{"formula": "VCo3", "sg": "P63/mmc", "xc": "rev-vdW-DF2", "net magnetic moment [μB/formula unit]": 0.00}
{"formula": "LiCr₈O₁₃", "sg": "R3̄, no. 148", "xc": "PBE+U", "remark": "another spin order may be lower", "total spin moment [μB per formula unit]": 22.99}
{"formula": "Fe₂BP₃O₁₂", "sg": "P6₃/m, no. 176", "xc": "BEEF-vdW", "remark": "in its own antiferromagnetic order", "total magnetic moment [μB/formula unit]": 0.00}
{"formula": "ZnUO₄", "sg": "Cmmm, no. 65", "xc": "r2SCAN", "total spin moment per formula unit [μB]": 0.00}
{"formula": "FeGeOSe", "sg": "Pca2₁, no. 29", "xc": "r2SCAN", "net magnetic moment [μB/formula unit]": 0.00}
{"formula": "NbFe2Au8", "sg": "C2/m", "xc": "PBEsol", "remark": "another spin order may be lower", "total spin moment per formula unit [μB]": 6.03}
{"formula": "Ca2H3I", "sg": "P-3m1", "xc": "r²SCAN+rVV10", "magnetic moment [μB/formula unit]": 0.00}
{"formula": "CsLaNb₂O₇", "sg": "Pmc2₁, no. 26", "xc": "HSE06", "net magnetic moment [μB/formula unit]": 0.00}